Calculated properties

1. cubic SrF2(110)/tetragonal ZnGa2Te4(100) junction: r2SCAN+rVV10 work of separation 0.144 J m-2, minimum distance across the interface d_min 3.08 Å, interfacial dipole shift -0.0454 eV
2. ZnCdMg2Se4 [I-42m], Cd_Zn defect, in the growth that favours it most: r2SCAN+rVV10 with HSE06 band edges energy of defect formation with the Fermi level at the gap centre 0.02 eV
3. NiAs-type BaO [P63/mmc], started as P63/mmc: rigid-ion Morse (force field) mean atomic volume 20.9 Å3/atom
4. V2MnBaK2O8 [P-3m1], V 2p core-level photoemission, reference: vanadium, in space group 229: r2SCAN meta-GGA initial-state shift 1.24 eV
5. CdK4Br6 [R-3c], n-type carriers: HSE06 + spin-orbit coupling S (900 K, doping 1e+18 cm⁻³) -527 μV K⁻¹, S (900 K, doping 1e+19 cm⁻³) -330 μV K⁻¹, S (900 K, doping 1e+20 cm⁻³) -149 μV K⁻¹
6. Ba4SiAt4 [C2/m]: r2SCAN+rVV10 theoretical band-gap energy 0.56 eV
7. ZnSe (zinc(II) selenide) [R3m], n-type carriers: HSE06 + spin-orbit coupling S (900 K, doping 1e+18 cm⁻³) -386 μV K⁻¹, S (900 K, doping 1e+19 cm⁻³) -198 μV K⁻¹, S (900 K, doping 1e+20 cm⁻³) -67 μV K⁻¹
8. In5Au2Ca [Immm]: r2SCAN meta-GGA density of states at the Fermi level with spin-orbit coupling 0.31 per eV per atom